DFT results

[r2SCAN] rhombohedral tribarium tungstate (Ba3WO6) in R-3, rhombohedral: absolute Raman efficiency of the dominant line at wavenumbers greater than 50 cm⁻¹ = 164.3 10⁻⁹ per cm and steradian, total Raman dS/dΩ (non-LO modes with ω > 50 cm⁻¹) = 653.6 10⁻⁹ per cm and steradian, fraction of the total integrated Raman intensity in the strongest peak = 25 %, frequency of the highest optical mode at q = 0 neglecting LO–TO splitting = 793 1/cm